{"compound": "FeCoNi6", "space_group": "Fm-3m", "method": "DFT (r2SCAN)", "magnetic moment [μB per formula unit]": 9.51}